Computed values

Crystal, Space group, System, Method, T_N (fit to magnetic configurations) [K]
Li2Fe3O5, "Pnna, orthorhombic", transition: Néel, "r²SCAN+U fit to orders, Monte Carlo", 552